DFT results

rock salt MgO, nitrogen–boron defect pair (N_O–B_Mg); DFT-HSE06 (remark: B_Mg–N_O(+4) has rearranged away from the named sites; B_Mg–N_O(+4) may not be converged); binding energy (positive if they attract) (B_Mg(+1) + N_O(+3) → B_Mg–N_O(+4)) 3.41 eV
La2CoMnO6 in R-3, at 600 K; r²SCAN+U; lattice thermal conductivity (a) 1.4 W/(m K); lattice thermal conductivity (b) 1.4 W/(m K); lattice thermal conductivity (c) 1.5 W/(m K)